Simulation summary

Ir1 Li1 S2 in P-3m1 was studied in r2SCAN+D3(BJ), where its hole mass (harmonic mean over directions) equals 0.737 m_e.